Computed values

NiAg₃Al₆ (Pnnm, no. 58) / r2SCAN / E_hull: 85 meV atom⁻¹ / E_coh: 3.59 eV atom⁻¹ / DOS at the Fermi level: 0.23 per eV per atom / unrenormalized Sommerfeld coefficient γ0: 5.4 mJ/(mol K²) / D_calc: 5.64 g/cc
MgCu₅ (P6̄2m, no. 189) / r2SCAN / E_hull: 52 meV atom⁻¹ / E_coh: 3.54 eV atom⁻¹ / DOS at the Fermi level: 0.29 per eV per atom / unrenormalized Sommerfeld coefficient γ0: 4.02 mJ/(mol K²) / D_calc: 7.59 g/cc
RhCu8Zn6 (R-3) / r2SCAN / E_hull: 106 meV atom⁻¹ / E_coh: 3.09 eV atom⁻¹ / DOS at the Fermi level: 0.36 per eV per atom / unrenormalized Sommerfeld coefficient γ0: 12.6 mJ/(mol K²) / D_calc: 8.61 g/cc
Ca₂AuAl (Amm2, no. 38) / r2SCAN / E_hull: 64 meV atom⁻¹ / E_coh: 3.33 eV atom⁻¹ / DOS at the Fermi level: 0.75 per eV per atom / unrenormalized Sommerfeld coefficient γ0: 7.04 mJ/(mol K²) / D_calc: 4.71 g/cc / DFT+SOC formation energy: -0.557 eV atom⁻¹
MnFeB (P4/nbm), 2 + 2 superlattice / PBEsol+DMFT / Sommerfeld constant: 17.673 mJ/(mol K²)
Fe₅Ni₃ (Fmmm, no. 69) / r2SCAN / E_hull: 54 meV atom⁻¹ / E_coh: 4.69 eV atom⁻¹ / DOS at the Fermi level: 0.64 per eV per atom / unrenormalized Sommerfeld coefficient γ0: 12.00 mJ/(mol K²) / D_calc: 8.29 g/cc
FeRh3 (I4/mmm) / r2SCAN / E_hull: 27 meV atom⁻¹ / E_coh: 5.34 eV atom⁻¹ / DOS at the Fermi level: 0.72 per eV per atom / unrenormalized Sommerfeld coefficient γ0: 6.80 mJ/(mol K²) / D_calc: 11.25 g/cc
CaLaY2Bi4 (P2/m) / r2SCAN+rVV10 / E_hull: 41 meV atom⁻¹ / E_coh: 4.26 eV atom⁻¹ / DOS at the Fermi level: 0.38 per eV per atom / unrenormalized Sommerfeld coefficient γ0: 7.28 mJ/(mol K²) / D_calc: 7.47 g/cc / DFT+SOC formation energy: -1.101 eV atom⁻¹
BaNiGa (C2/m) / r2SCAN+rVV10 / E_hull: 28 meV atom⁻¹ / E_coh: 3.73 eV atom⁻¹ / DOS at the Fermi level: 0.45 per eV per atom / unrenormalized Sommerfeld coefficient γ0: 3.21 mJ/(mol K²) / D_calc: 5.55 g/cc
Ca3Rh7B2 (R-3m) / r2SCAN / E_hull: 36 meV atom⁻¹ / E_coh: 5.26 eV atom⁻¹ / DOS at the Fermi level: 0.62 per eV per atom / unrenormalized Sommerfeld coefficient γ0: 17.5 mJ/(mol K²) / D_calc: 7.67 g/cc
HfSbTe (Immm, no. 71) / r2SCAN+rVV10 / E_hull: 0.0 meV atom⁻¹ / E_coh: 4.76 eV atom⁻¹ / DOS at the Fermi level: 0.15 per eV per atom / unrenormalized Sommerfeld coefficient γ0: 1.05 mJ/(mol K²) / D_calc: 9.45 g/cc / DFT+SOC formation energy: -0.760 eV atom⁻¹
Sr3Zn2Bi4 (C2/m) / r2SCAN+rVV10 / E_hull: 25 meV atom⁻¹ / E_coh: 2.86 eV atom⁻¹ / DOS at the Fermi level: 0.17 per eV per atom / unrenormalized Sommerfeld coefficient γ0: 3.69 mJ/(mol K²) / D_calc: 7.26 g/cc / DFT+SOC formation energy: -0.696 eV atom⁻¹